First-principles data

Fe3ScO6 (space group No. 33) was studied in r2SCAN+U, where its net moment per formula unit equals 0.00 μB. MnIrCoNi5 (space group No. 47) was studied in r2SCAN (remark: another spin order may be lower), where its net moment per formula unit equals 10.45 μB. Within r2SCAN, Cs2RuH6Te (space group No. 164) is found to have a net moment per formula unit of 0.00 μB. Within r2SCAN, Ca5Y3S8 (space group R-3m) is found to have a net moment per formula unit of 0.00 μB. Y4CuTe3 (space group No. 65) was studied in r2SCAN, where its net moment per formula unit equals 0.00 μB. Within HSE06+D3, Mo2SiSe4S2 (space group No. 164) is found to have a net moment per formula unit of 0.00 μB. Mn5Si3O12 garnet was studied in BEEF-vdW, where its net moment per formula unit equals 3.0 μB. Within r2SCAN+U, HfTiF7 (space group No. 38) is found to have a net moment per formula unit of 0.00 μB. Within r2SCAN, SrHf7O15 (space group No. 2) is found to have a net moment per formula unit of 0.00 μB. Within rVV10, CdI2-type FeBr2 (space group P-3m1) (remark: other calculations of this phase find no net moment) is found to have a net moment per formula unit of 4.00 μB. Gd3GaO (space group No. 221) was studied in PBEsol (remark: not the ground state), where its net moment per formula unit equals 21.28 μB. Within r2SCAN, Na2GaH5 (space group I41/amd) is found to have a net moment per formula unit of 0.00 μB.